First-principles data

Calculations on the magnesium zinc selenide Mg₂Zn₃Se₅ (R3m) with PET-MAD-S 1.6 (machine-learned potential) yield a unit cell volume (hexagonal axes) of 723.7 Å³, a number of atoms in the cell of 30 and a volume per atom of 24.12 Å³.
Calculations on the lead niobium ruthenium oxide Pb₂NbRuO₆ (P4/mmm) with GGA-PBE yield a unit cell volume of 131.1 Å³ and a number of atoms in the cell of 10.
Calculations on La2Pd6Si (R-3m) with r²SCAN yield a unit cell volume (hexagonal axes) of 504.6 Å³, a number of formula units Z of 3 and a volume per atom of 18.69 Å³.
Calculations on the platinum telluride Pt₃₃Te₃₁ (R3m) with r2SCAN+rVV10 yield a unit cell volume (hexagonal axes) of 4318 Å³, a number of atoms in the cell of 192 and a volume per atom of 22.49 Å³.
With SevenNet-0 (machine-learned potential), we obtain for rock-salt LiCl a unit cell volume of 135.6 Å³ and a number of formula units Z of 4.
With r²SCAN, we obtain for Zr3AlC2 MAX phase (P63/mmc) a unit cell volume of 192.1 Å³ and a number of atoms in the cell of 12.
With HSE, we obtain for the samarium zirconium oxide Sm₂Zr₂O₇ (Fd-3m) a unit cell volume (Z = 8) of 1192 Å³ and a volume per atom of 13.54 Å³.
With r²SCAN, we obtain for Ni₄La₂GeP₃ (P4mm) a unit cell volume (10 atoms) of 159.1 Å³.
With vdW-DF, we obtain for K3BP2 (C2/c) a unit cell volume of 722.5 Å³ and a number of formula units Z of 4.
With r²SCAN, we obtain for the Mg-Au-Ga compound Mg₂Au₂Ga₃ (C2/m) a unit cell volume of 255.2 Å³ and a number of formula units Z of 2.
Calculations on the potassium lithium telluride KLiTe (P4/nmm) with HSE06+D3 yield a unit cell volume of 163.6 Å³ and a number of formula units Z of 2.
With GGA-PBE, we obtain for rock-salt ZrC (Fm-3m) a unit cell volume (Z = 4) of 104.5 Å³.
Calculations on NbSb (P63/mmc) with r²SCAN yield a unit cell volume (Z = 2) of 84.68 Å³.
Calculations on the La-Al-Ga compound La₄AlGa₃ (Cm) with GGA-PBEsol yield a unit cell volume of 430.2 Å³, a number of formula units Z of 2 and a volume per atom of 26.89 Å³.
Calculations on the Sr-Pd compound Sr₂Pd (Pnma) with r²SCAN yield a unit cell volume (12 atoms) of 392.5 Å³.
With PET-OMat-S (machine-learned potential), we obtain for the iron nickel gallium nitride FeNi₅Ga₂N₂ (I4/mmm) a unit cell volume of 216.0 Å³ and a number of atoms in the cell of 20.
With GGA-PBEsol, we obtain for Ru₄La₄SiGe₃ (I4mm) a unit cell volume of 510.0 Å³ and a number of formula units Z of 2.
With r²SCAN, we obtain for the manganese vanadium oxide Mn₂V₃O₈ (C2/m) a unit cell volume (Z = 2) of 277.2 Å³ and a volume per atom of 10.66 Å³.
With r2SCAN+SOC, we obtain for the Ta-Mo compound Ta₃Mo (Pmma) a unit cell volume (Z = 2) of 138.7 Å³.
With PET-OMat-S (machine-learned potential), we obtain for GeCSi₁₀ (Cm) a unit cell volume of 451.3 Å³, a number of formula units Z of 2 and a volume per atom of 18.80 Å³.
With HSE, we obtain for BaMgPdCd (R3m) a unit cell volume (hexagonal axes, 12 atoms) of 347.4 Å³.
With r²SCAN, we obtain for fcc In a unit cell volume of 104.5 Å³, a number of atoms in the cell of 4 and a volume per atom of 26.13 Å³.
Calculations on AlZnAsS (R3m) with PBEsol+D3(BJ) yield a unit cell volume (hexagonal axes, 12 atoms) of 246.3 Å³ and a volume per atom of 20.52 Å³.
Calculations on La2PtAu (R-3m) with GGA-PBEsol yield a unit cell volume (hexagonal axes) of 329.4 Å³, a number of formula units Z of 3 and a volume per atom of 27.45 Å³.